DFT results

| Formula | Symmetry | Theory | Result |
|---|---|---|---|
| Sc2Ba3O5Te | P4/mmm, #123 | r²SCAN | theoretical slope of the minimum direct gap vs. ln(V/V0) -3.31 eV; bulk modulus 76.6 GPa |
| In2ScFeO6 | R3, #146 | r2SCAN+U | theoretical slope of the minimum direct gap vs. ln(V/V0) -0.75 eV; logarithmic volume derivative of the magnetic moment 0.03; bulk modulus 183 GPa |